Simulation summary

r2SCAN gives rhombohedral BaPd2AgIn4 intermetallic (space group No. 166) a partial DOS of Ba 5d states at EF per eV and Ba atom of 0.57, a partial DOS of Pd 4d states at EF per eV and Pd atom of 0.23, a partial DOS of Ag 4d states at EF per eV and Ag atom of 0.058, a partial DOS of In 5s states at EF per eV and In atom of 0.055 and a partial DOS of In 5p states at EF per eV and In atom of 0.44.

r2SCAN+rVV10 gives rhombohedral SnSbSe3 (space group No. 160) a partial DOS of Sn 5s states at EF per eV and Sn atom of 0.60, a partial DOS of Sn 5p states at EF per eV and Sn atom of 0.11, a partial DOS of Sb 5s states at EF per eV and Sb atom of 0.14, a partial DOS of Sb 5p states at EF per eV and Sb atom of 0.17 and a partial DOS of Se 4p states at EF per eV and Se atom of 0.57.

r2SCAN+U+rVV10 predicts that monoclinic MnICl3 (space group No. 14) has a partial DOS of Mn 3d states at EF per eV and Mn atom of 0.27, a partial DOS of I 5p states at EF per eV and I atom of 0.61 and a partial DOS of Cl 3p states at EF per eV and Cl atom of 0.16.

r2SCAN gives tetragonal ScIrGaAl4 intermetallic (space group No. 123) a partial DOS of Sc 3d states at EF per eV and Sc atom of 0.55, a partial DOS of Ir 5d states at EF per eV and Ir atom of 0.24, a partial DOS of Ga 4s states at EF per eV and Ga atom of 0.010, a partial DOS of Ga 4p states at EF per eV and Ga atom of 0.17 and a partial DOS of Al 3p states at EF per eV and Al atom of 0.15.

r2SCAN predicts that orthorhombic Ta2VRh intermetallic (space group No. 40) has a partial DOS of Ta 5d states at EF per eV and Ta atom of 0.32, a partial DOS of V 3d states at EF per eV and V atom of 0.76 and a partial DOS of Rh 4d states at EF per eV and Rh atom of 0.28.

r2SCAN predicts that orthorhombic ScIrZn2 intermetallic (space group No. 59) has a partial DOS of Sc 3d states at EF per eV and Sc atom of 0.64, a partial DOS of Ir 5d states at EF per eV and Ir atom of 0.36 and a partial DOS of Zn 3d states at EF per eV and Zn atom of 0.009.

r2SCAN+rVV10 gives FeVSe2 (space group P-4m2) a partial DOS of Fe 3d states at EF per eV and Fe atom of 1.03, a partial DOS of V 3d states at EF per eV and V atom of 0.42 and a partial DOS of Se 4p states at EF per eV and Se atom of 0.046.

r2SCAN gives tetragonal NiCuSn4 intermetallic (space group No. 123) a partial DOS of Ni 3d states at EF per eV and Ni atom of 0.48, a partial DOS of Cu 3d states at EF per eV and Cu atom of 0.099, a partial DOS of Sn 5s states at EF per eV and Sn atom of 0.11 and a partial DOS of Sn 5p states at EF per eV and Sn atom of 0.26.

r2SCAN gives tetragonal Pd7AuGa2 intermetallic (space group No. 139) a partial DOS of Pd 4d states at EF per eV and Pd atom of 0.32, a partial DOS of Au 5d states at EF per eV and Au atom of 0.19, a partial DOS of Ga 4s states at EF per eV and Ga atom of 0.078 and a partial DOS of Ga 4p states at EF per eV and Ga atom of 0.25.

r2SCAN gives monoclinic zirconium platinum silicide Zr2PtSi2 (space group No. 12) a partial DOS of Zr 4d states at EF per eV and Zr atom of 0.80, a partial DOS of Pt 5d states at EF per eV and Pt atom of 0.23 and a partial DOS of Si 3p states at EF per eV and Si atom of 0.14.

r2SCAN predicts that VMnGa5 (space group Cmmm) has a partial DOS of V 3d states at EF per eV and V atom of 0.59, a partial DOS of Mn 3d states at EF per eV and Mn atom of 0.37, a partial DOS of Ga 4s states at EF per eV and Ga atom of 0.023 and a partial DOS of Ga 4p states at EF per eV and Ga atom of 0.12.

r2SCAN gives tetragonal CrRh6Cu intermetallic (space group No. 123) a partial DOS of Cr 3d states at EF per eV and Cr atom of 0.84, a partial DOS of Rh 4d states at EF per eV and Rh atom of 1.06 and a partial DOS of Cu 3d states at EF per eV and Cu atom of 0.38.

r2SCAN predicts that cubic MgNbRh2 intermetallic (space group No. 225) has a partial DOS of Nb 4d states at EF per eV and Nb atom of 1.19 and a partial DOS of Rh 4d states at EF per eV and Rh atom of 0.78.

r2SCAN predicts that La2MgRh3Sb4 (space group P-4m2) has a partial DOS of La 5d states at EF per eV and La atom of 0.36, a partial DOS of La 4f states at EF per eV and La atom of 0.093, a partial DOS of Rh 4d states at EF per eV and Rh atom of 0.48, a partial DOS of Sb 5s states at EF per eV and Sb atom of 0.050 and a partial DOS of Sb 5p states at EF per eV and Sb atom of 0.24.

r2SCAN predicts that Ag5SeO6 (space group C2/m) has a partial DOS of Ag 4d states at EF per eV and Ag atom of 0.26, a partial DOS of Se 4p states at EF per eV and Se atom of 0.007 and a partial DOS of O 2p states at EF per eV and O atom of 0.29.

r2SCAN predicts that hexagonal Pt2InSn intermetallic (space group No. 187) has a partial DOS of Pt 5d states at EF per eV and Pt atom of 0.19, a partial DOS of In 5s states at EF per eV and In atom of 0.069, a partial DOS of In 5p states at EF per eV and In atom of 0.31, a partial DOS of Sn 5s states at EF per eV and Sn atom of 0.068 and a partial DOS of Sn 5p states at EF per eV and Sn atom of 0.43.